First-principles data

Crystal, Symmetry, Method, HSE06 BTE fraction of phonon thermal conductivity arising from intermode tunneling at 300 K [%], Ratio of maximum to minimum directional lattice thermal conductivity at 300 K from the Boltzmann transport equation with HSE06, Smallest eigenvalue of the HSE06 κl tensor at 300 K [W/(m K)], Average phonon linewidth-to-frequency ratio at 300 K from the Boltzmann transport equation with HSE06 [%], "Average κL at 300 K (HSE06, BTE) [W/(m K)]"
tetragonal Ta2MgO6, #136, Boltzmann equation in the hybrid HSE06, 8.35, 1.11, 6.19, 3.05, 6.64